DFT results

ZrCuSiAs-type LaMnAsO; r2SCAN meta-GGA; highest vibration at Γ, without the longitudinal shift: 427 cm⁻¹; share of the strongest infrared line in the strength of all: 50 %; strength of the strongest infrared line: 1423 km/mol per formula unit; strength per volume of all the infrared lines: 36.67 km/mol per Å³; frequency of the strongest infrared line: 298 cm⁻¹
CeHf7O16 (space group P1), electrons; r2SCAN + SOC (remark: The undoped crystal's own electrons and holes change the coefficient by 10 μV/K or more up to 10¹⁸ per cm³ at 900 K, and the second set's often at heavier doping and lower temperature too. Those values hang on the gap, and on giving electrons and holes the same relaxation time. r2SCAN usually makes a gap too narrow. HSE06 gives these bands a gap of 3.56 eV; The electrons are so heavy that they may hop rather than move in bands, which the calculation assumes); Seebeck coefficient at 900 K (doping 1e+18 per cm³): -846 μV/K; Seebeck coefficient at 900 K (doping 1e+19 per cm³): -655 μV/K; Seebeck coefficient at 900 K (doping 1e+20 per cm³): -457 μV/K; Seebeck coefficient at 900 K (doping 1e+21 per cm³): -260 μV/K
orthorhombic LaGd<sub>3</sub>O<sub>4</sub>Cl<sub>4</sub> (space group Amm2); r2SCAN meta-GGA; volume: 18.0 Å³ per atom
CrB-type YSi (space group Cmcm); r2SCAN+SOC; volume: 21.7 Å³ per atom
rhombohedral Ag<sub>12</sub>TeO<sub>7</sub> (space group R-3); r2SCAN meta-GGA; states at the Fermi level per eV per atom of its element (Ag 4d): 0.078; states at the Fermi level per eV per atom of its element (Te 5s): 0.003; states at the Fermi level per eV per atom of its element (Te 5p): 0.028; states at the Fermi level per eV per atom of its element (O 2p): 0.19
trigonal ordered Mg<sub>0.5</sub>Hg<sub>0.5</sub>Te (space group P3m1); r2SCAN+rVV10 (remark: elastically unstable); elastic constant (C11): 22.4 GPa; elastic constant (C12): 56.9 GPa; elastic constant (C13): 24.4 GPa; elastic constant (C33): 81.0 GPa; elastic constant (C44): -14.8 GPa; elastic constant (C14): -29.4 GPa
orthorhombic Fr<sub>2</sub>MnTiS<sub>4</sub> (space group Fddd); r2SCAN+rVV10; mean Bader basin volume (Fr): 43.5 Å³; mean Bader basin volume (Mn): 13.5 Å³; mean Bader basin volume (Ti): 10.1 Å³; mean Bader basin volume (S): 36.2 Å³
trigonal KRuIrO<sub>6</sub> (space group P312); r2SCAN meta-GGA; hole mass (in the ab plane): 0.66 m_e; hole mass (along c): 11 m_e
tetragonal Co<sub>4</sub>PdPt<sub>5</sub> (space group P4/mmm); r2SCAN meta-GGA; states at Fermi level with spin-orbit coupling: 0.75 per eV per atom
triclinic CuInIBr<sub>3</sub> (space group P1); r2SCAN+rVV10 shifted to the HSE06 gap; refractive index at 589 nm (at 38° from b): 2.10; refractive index at 589 nm (at 26° from c): 2.13; refractive index at 589 nm (at 64° from b): 2.20
tetragonal TiCo<sub>4</sub>Si<sub>2</sub> (space group P4<sub>2</sub>/mnm); r2SCAN + SOC; orbital moments (spins along c, Co): 0.061 μB; orbital moments (spins along a, Co): 0.052 μB
triclinic TlCaFe<sub>2</sub>Br<sub>8</sub> (space group P1); r2SCAN+U+rVV10; energy above hull: 69 meV/atom; density: 4.28 g/cm³; formation energy with spin-orbit coupling: -1.087 eV/atom
cubic ordered Hg<sub>0.75</sub>Zn<sub>0.25</sub>S (space group P-43m); r2SCAN+rVV10; highest phonon frequency: 314 cm-1; mean phonon frequency: 164 cm-1; Debye temperature of the mean phonon frequency: 315 K; widest phonon gap: 66 cm-1; zero point energy: 30.5 meV/atom; isochoric specific heat at 298 K: 0.233 J/(g K)
tetragonal Mg<sub>5</sub>AgAu<sub>4</sub> (space group P4/mmm); r2SCAN meta-GGA; formation energy: -0.53 eV per atom
monoclinic Mn<sub>15</sub>CrO<sub>32</sub> (space group C2/m); r2SCAN+U; electron effective mass: 19.00 electron masses
orthorhombic Ba<sub>4</sub>Au<sub>3</sub>Br (space group Cmmm); r2SCAN meta-GGA; wavelength (dip in reflectance): 460 nm; reflectance (dip in reflectance): 5 %
monoclinic Bi<sub>2</sub>Sn<sub>4</sub>Se<sub>7</sub> (space group C2/m); r2SCAN + SOC (remark: The undoped crystal's own electrons and holes change the coefficient by 10 μV/K or more up to 10²⁰ per cm³ at 300 K, up to 10²⁰ at 600 K and up to 10²¹ at 900 K, and the second set's often at heavier doping and lower temperature too. Those values, of which some even have their sign reversed, hang on the overlap, and on giving electrons and holes the same relaxation time. r2SCAN can close a real gap. HSE06 gives these bands no gap); undoped conductivity over relaxation time (third, 300 K): 4.5 ×10¹⁸ per Ω m s; undoped conductivity over relaxation time (third, 600 K): 8.0 ×10¹⁸ per Ω m s; undoped conductivity over relaxation time (third, 900 K): 11 ×10¹⁸ per Ω m s
Si3As4 (space group P-43m), electrons; r2SCAN + SOC (remark: The undoped crystal's own electrons and holes change the coefficient by 10 μV/K or more up to 10¹⁸ per cm³ at 600 K and up to 10¹⁹ at 900 K, and the second set's often at heavier doping and lower temperature too. Those values hang on the gap, and on giving electrons and holes the same relaxation time. r2SCAN usually makes a gap too narrow. HSE06 gives these bands a gap of 0.92 eV); highest power factor over relaxation time (with a coefficient of at least 100 microvolt per K, 900 K): 39 ×10¹⁰ W/(m K² s)
monoclinic CsRb<sub>2</sub>Ge<sub>2</sub>Br<sub>7</sub> (space group C2/m); r2SCAN + SOC; valence spin splitting: 0.00 meV; valence spin splitting coefficient α: 0.00 eV Å; conduction spin splitting: 0.00 meV; conduction spin splitting coefficient α: 0.00 eV Å
tetragonal Cr<sub>3</sub>Pd<sub>12</sub>Cu (space group P4/mmm); r2SCAN meta-GGA; states at the Fermi level: 1.35 per eV per atom
tetragonal TaWRu<sub>3</sub>Co<sub>3</sub> (space group P4mm); r2SCAN meta-GGA; resistivity from phonons at 300 K (in the basal plane): 13.65 μΩ cm; resistivity from phonons at 300 K (along c): 22.32 μΩ cm; electron-phonon coupling constant λ: 0.295; electrons' mean free path at 300 K: 7.444 nm
monoclinic Bi<sub>4</sub>V<sub>2</sub>O<sub>11</sub> (space group Cm), hydrogen in an interstitial position; r2SCAN with HSE06 band edges (remark: further charges may be stable; The perfect crystal gains by a distortion that a defect or a carrier set off in another calculation, so it is probably unstable at 0 K, and these numbers are for the undistorted form); zero phonon line (hole capture at charge 0): 2.79 eV; relaxation energy (hole capture at charge 0): 0.96 eV; mean phonon energy (hole capture at charge 0): 64 meV; classical barrier to nonradiative capture (hole capture at charge 0): 0.88 eV; emission peak if radiative (hole capture at charge 0): 1.83 eV; emission width at 300 K (hole capture at charge 0): 0.63 eV
tetragonal CuIn<sub>2</sub>PS<sub>2</sub> (space group I-4m2); r2SCAN with HSE06 band edges; p type limit above valence band: 0.43 eV; n type limit below conduction band: -0.40 eV
Rb5SiO4(OH) (space group C2/m); r2SCAN meta-GGA; mean Bader charge (Rb): 0.83 e; mean Bader charge (H): 0.48 e; mean Bader charge (Si): 3.26 e; mean Bader charge (O): -1.58 e
BaGa2As2 (space group P21/c), C on As's site, site 4e at 0.24 0.68 0.05, in the growth that favours it most; r2SCAN+rVV10 with HSE06 band edges (remark: further charges may be stable); formation energy with Fermi level at valence band top (charge +1): 3.30 eV; formation energy with Fermi level at valence band top (charge -1): 3.01 eV
orthorhombic ordered Ge<sub>0.25</sub>Si<sub>0.75</sub>O<sub>2</sub> (space group Cmmm); HSE06 hybrid DFT; calculated smallest direct gap: 5.986 eV
triclinic C<sub>24</sub>H<sub>27</sub>N<sub>3</sub>O<sub>8</sub>SZn (space group P1); HSE06 hybrid DFT; calculated least direct gap: 3.52 eV; calculated band gap with spin-orbit coupling: 3.50 eV
rhombohedral LaNiRu<sub>2</sub>Ga<sub>4</sub> (space group R-3m); r2SCAN meta-GGA; permittivity at 633 nm (ε1): -0.38; permittivity at 633 nm (ε2): 15
cubic CsMn(CN)<sub>3</sub> (space group Fm-3m), at 300 K; r2SCAN meta-GGA; frequency below which heat is carried in 100 nm grains (50%): 120 cm-1
3R-MoSe2 (space group R3m); r2SCAN meta-GGA; band edge's slope at 300 K (conduction edge at a fixed lattice): -0.18 meV/K; band edge's zero point shift (conduction edge at a fixed lattice): -28 meV; band edge's shift at 300 K (conduction edge at a fixed lattice): -64 meV
Rh6PdPt (space group C2/m); r2SCAN meta-GGA; width of hyperbolic range: 0.00 eV; mean interband ε2 from 800 to 2500 nm: 79
monoclinic Ba<sub>2</sub>ZnBiAs (space group P2<sub>1</sub>/m); r2SCAN shifted to the HSE06 gap + SOC; calculated onset above band gap: 0.23 eV; onset of direct absorption at 10 per μm: 1.38 eV; direct absorption at 589 nm: 29 per μm; efficiency of an ideal solar cell 0.5 μm thick by direct absorption: 16.6 %